r²SCAN+rVV10 predicts that CuNiMnTe₃ (No. 11) has an absolute local spin moment on Ni including SOC of 0.48 μ_B, an absolute local spin moment on Mn including SOC of 3.85 μ_B and a total spin moment M_spin with spin–orbit coupling (SOC) of 2.94 μB per formula unit.
r2SCAN meta-GGA predicts that Ti₂VPt₅ (No. 72) has an absolute local spin moment on V including SOC of 1.42 μ_B.
r2SCAN meta-GGA gives NbNiPt5 (P4/mmm) an absolute local spin moment on Ni including SOC of 0.93 μ_B and a total spin moment M_spin with spin–orbit coupling (SOC) of 1.65 μB per formula unit.
r2SCAN meta-GGA gives LiScUS₄ (No. 74) an absolute local spin moment on U including SOC of 1.77 μ_B and a total spin moment M_spin with spin–orbit coupling (SOC) of 1.90 μB per formula unit.
r2SCAN meta-GGA predicts that Ni₃Ir (No. 62) has an absolute local spin moment on Ir including SOC of 0.41 μ_B and a total spin moment M_spin with spin–orbit coupling (SOC) of 2.59 μB per formula unit.
r2SCAN meta-GGA predicts that LiHg₂CdF₈ (No. 2) has an absolute local spin moment on Hg including SOC of 0.15 μ_B and a total spin moment M_spin with spin–orbit coupling (SOC) of 0.96 μB per formula unit.
r2SCAN meta-GGA gives AgCmS₂ (No. 14) a size of the spin moment μS per curium atom with spin-orbit interaction included of 6.55 μ_B.
r2SCAN meta-GGA gives Ba2La4CuPtO10 (Cmmm) an absolute local spin moment on Cu including SOC of 0.61 μ_B and a total spin moment M_spin with spin–orbit coupling (SOC) of 1.00 μB per formula unit.